Zn$_{11}$La [I4$_{1}$/amd] by r2SCAN meta-GGA → R(450 nm) 68 %, R(550 nm) 71 %, R(633 nm) 70 %, R(650 nm) 69 %
RuCaSi [P4/nmm] by r2SCAN meta-GGA → R(450 nm) 35 %, R(550 nm) 44 %, R(633 nm) 39 %, R(650 nm) 40 %
Be$_{2}$CuNi$_{3}$ [P4/mmm] by r2SCAN meta-GGA → R(450 nm) 57 %, R(550 nm) 63 %, R(633 nm) 65 %, R(650 nm) 65 %
ZnZr$_{4}$GeC$_{2}$ [P$\bar{6}$m2] by r2SCAN meta-GGA → R(450 nm) 42 %, R(550 nm) 48 %, R(633 nm) 51 %, R(650 nm) 50 %
TmMn6Ge6 [P6/mmm] by r2SCAN meta-GGA → R(450 nm) 46 %, R(550 nm) 49 %, R(633 nm) 55 %, R(650 nm) 54 %
GaAg$_{2}$PdY$_{4}$ [R$\bar{3}$m] by r2SCAN meta-GGA → R(450 nm) 41 %, R(550 nm) 39 %, R(633 nm) 46 %, R(650 nm) 47 %
CrB$_{4}$ [Pnnm] by r2SCAN meta-GGA → R(450 nm) 49 %, R(550 nm) 43 %, R(633 nm) 46 %, R(650 nm) 46 %
Ag$_{3}$MgSr$_{2}$ [Cm] by r2SCAN meta-GGA → R(450 nm) 66 %, R(550 nm) 72 %, R(633 nm) 70 %, R(650 nm) 69 %
Bi$_{2}$ZnLa [I4/mmm] by r²SCAN+rVV10 → R(450 nm) 58 %, R(550 nm) 58 %, R(633 nm) 54 %, R(650 nm) 54 %
ZnRhBa$_{2}$N [P4/mmm] by r²SCAN+rVV10 → R(450 nm) 50 %, R(550 nm) 53 %, R(633 nm) 49 %, R(650 nm) 48 %
PtCoSi$_{4}$ [R$\bar{3}$m] by r2SCAN meta-GGA → R(450 nm) 35 %, R(550 nm) 35 %, R(633 nm) 35 %, R(650 nm) 36 %
BaZnPb [P63/mmc] by r2SCAN meta-GGA → R(450 nm) 45 %, R(550 nm) 40 %, R(633 nm) 51 %, R(650 nm) 53 %
PdIrCa$_{2}$P$_{2}$ [Pmc2$_{1}$] by r2SCAN meta-GGA → R(450 nm) 43 %, R(550 nm) 43 %, R(633 nm) 43 %, R(650 nm) 44 %
LiAg5Cl8 [I-4] by r2SCAN meta-GGA → R(450 nm) 5 %, R(550 nm) 7 %, R(633 nm) 5 %, R(650 nm) 5 %
SnGa$_{3}$Zn$_{3}$ [P6$_{3}$/mmc] by r2SCAN meta-GGA → R(450 nm) 86 %, R(550 nm) 85 %, R(633 nm) 86 %, R(650 nm) 85 %
Ga$_{2}$Ba$_{3}$As$_{4}$ [C2/m] by r²SCAN+rVV10 → R(450 nm) 40 %, R(550 nm) 38 %, R(633 nm) 37 %, R(650 nm) 37 %
FeCrNb$_{2}$ [Fm$\bar{3}$m] by r2SCAN meta-GGA → R(450 nm) 61 %, R(550 nm) 65 %, R(633 nm) 68 %, R(650 nm) 69 %
BiAu$_{6}$Pd$_{5}$ [Immm] by r2SCAN meta-GGA → R(450 nm) 53 %, R(550 nm) 60 %, R(633 nm) 64 %, R(650 nm) 65 %
Ti2Ta3Nb2 [C2/m] by r2SCAN meta-GGA → R(450 nm) 48 %, R(550 nm) 44 %, R(633 nm) 55 %, R(650 nm) 58 %
Ir$_{2}$CaAs$_{2}$ [P4/nmm] by r2SCAN meta-GGA → R(450 nm) 40 %, R(550 nm) 51 %, R(633 nm) 54 %, R(650 nm) 54 %
Ag$_{2}$RhCa$_{6}$ [P$\bar{6}$2m] by r2SCAN meta-GGA → R(450 nm) 55 %, R(550 nm) 61 %, R(633 nm) 63 %, R(650 nm) 63 %
Zn$_{4}$Cu$_{4}$Ca$_{3}$ [Immm] by r2SCAN meta-GGA → R(450 nm) 69 %, R(550 nm) 75 %, R(633 nm) 79 %, R(650 nm) 80 %
Cs2AgAuCl6 [Fm-3m] by r²SCAN+rVV10 → R(450 nm) 4 %, R(550 nm) 9 %, R(633 nm) 22 %, R(650 nm) 24 %
Ta$_{3}$TiC$_{4}$ [Pm$\bar{3}$m] by r2SCAN meta-GGA → R(450 nm) 30 %, R(550 nm) 37 %, R(633 nm) 50 %, R(650 nm) 53 %